Calculated properties

Formula & Symmetry & Functional & Remark & Result \\
\hline
MgZnPt3Si & No. 160 & PBEsol & - & unit cell volume (hexagonal axes, Z = 3) 279.8 Å³ \\
LiIn2AsS2 & No. 119 & r2SCAN+D3(BJ) & - & unit cell volume 289.4 Å³; number of atoms in the cell 12 \\
Rh5Cu & No. 123 & SevenNet-0 (machine-learned potential) & - & unit cell volume (6 atoms) 83.88 Å³; volume per atom 13.98 Å³ \\
TaW6Ru & No. 123 & SevenNet-0 (machine-learned potential) & - & cell volume 129.1 Å³; number of atoms in the cell 8 \\
PtCo3Ni & No. 160 & HSE06 & doubtful: the cell isn't fully relaxed & volume of the unit cell (hexagonal axes, 15 atoms) 192.9 Å³; volume per atom 12.86 Å³ \\
Os7ZnB2 & P-3m1 & PBE & - & cell volume V (20 atoms) 255.6 Å³; volume per atom 12.78 Å³ \\
HfW2TiO8 & Cmmm & PBE & - & unit-cell volume 278.9 Å³; number of formula units Z 2 \\
Ta2VO6(AsO4) & No. 14 & r2SCAN+rVV10 & - & unit cell volume 846.7 Å³; number of formula units Z 4 \\
Sc3AsS3 & I4132 & r2SCAN & - & unit cell volume (Z = 8) 1196 Å³ \\
NiPd & No. 164 & EAM (force field) & - & volume of the conventional unit cell (6 atoms) 78.90 Å³ \\
Fr2RbBiH5F & No. 107 & N12 & - & conventional cell volume (Z = 2) 484.5 Å³ \\
(HXe)(CN) & No. 160 & r2SCAN+rVV10 & - & unit cell volume (hexagonal axes) 282.7 Å³; number of atoms in the cell 12 \\
AgCuSn2 & No. 164 & r2SCAN & - & unit-cell volume 83.40 Å³; number of formula units Z 1 \\
MgCdBr4 & No. 166 & HSEsol & - & cell volume V (hexagonal axes) 522.5 Å³; number of formula units Z 3 \\
Gd2Re2Al & No. 71 & r2SCAN & - & unit cell volume (10 atoms) 214.9 Å³; volume per atom 21.49 Å³ \\
L12 MgAg3 & Pm-3m & PET-MAD-S 1.6 (machine-learned potential) & - & cell volume V (4 atoms) 70.41 Å³; volume per atom 17.60 Å³ \\
half-Heusler TiCoAs & - & r2SCAN & - & conventional cell volume 172.6 Å³; number of atoms in the cell 12 \\
ordered InSb0.75As0.25 & No. 215 & PET-OMat-S+D3(BJ) (machine-learned potential) & - & volume of the conventional unit cell 267.2 Å³; number of atoms in the cell 8; volume per atom 33.40 Å³ \\
WN2 & No. 225 & PET-OMat-S (machine-learned potential) & - & cell volume 120.9 Å³; number of atoms in the cell 12; volume per atom 10.08 Å³ \\
Ti2VSn & No. 63 & MACE-MPA-0 (machine-learned potential) & - & unit cell volume (Z = 4) 270.7 Å³ \\
Mo3Ag & No. 65 & vdW-DF-cx & - & volume of the conventional unit cell (8 atoms) 126.5 Å³ \\
MgHg2ZnSe4 & P-4m2 & SevenNet-l3i5 (machine-learned potential) & - & volume of the unit cell 224.1 Å³; number of formula units Z 1; volume per atom 28.01 Å³ \\
Sc2HfGe7Te12 & No. 12 & r2SCAN+rVV10 & - & unit-cell volume 1257 Å³; number of atoms in the cell 44; volume per atom 28.56 Å³ \\
LaTi2Ir2 & Fmmm & optPBE-vdW & - & unit cell volume 407.7 Å³; number of atoms in the cell 20 \\